orthorhombic GaBa<sub>3</sub>S<sub>4</sub>Cl (space group Pnma) | r2SCAN+rVV10 | electron effective mass m* 0.75 m_0
tetragonal AuCoSc<sub>2</sub>C (space group P4/mmm) | DFT-r2SCAN | density of states at the Fermi level 0.41 per eV per atom
rhombohedral TiCr<sub>2</sub>MnO<sub>6</sub> (space group R3) | r2SCAN+U (remark: without LO-TO splitting) | highest Γ-point phonon frequency 672 1/cm
rhombohedral ReAg<sub>2</sub>Br<sub>6</sub> (space group R-3) | r2SCAN+rVV10 | NN Re–Br separation 2.52 Å | NN Ag–Br separation 2.76 Å
chalcopyrite copper thiogallate (space group I-42d), Ga<sub>i</sub> center | r2SCAN with HSE06 band edges | transition level (+1/-1) above E<sub>v</sub> 1.66 eV | transition level (+1/-1) below E<sub>c</sub> 0.49 eV
cubic AmFeLaKO<sub>6</sub> (space group F-43m) | r2SCAN+U | magnetic moment per atom 0.90 μ_B/atom
tetragonal Ga<sub>3</sub>AgPt<sub>4</sub>La<sub>2</sub> (space group P-4m2) | DFT-r2SCAN | imaginary dielectric function ε<sub>2</sub> (interband only) at 0.5 eV 96 | imaginary dielectric function ε<sub>2</sub> (interband only) at 0.75 eV 54 | imaginary dielectric function ε<sub>2</sub> (interband only) at 1 eV 38 | imaginary dielectric function ε<sub>2</sub> (interband only) at 1.25 eV 26 | imaginary dielectric function ε<sub>2</sub> (interband only) at 1.5 eV 18 | imaginary dielectric function ε<sub>2</sub> (interband only) at 2 eV 13
Hf2Ni (space group I4/mcm), (110) surface, no spin | DFT-r2SCAN | surface formation energy 2.21 J/m^2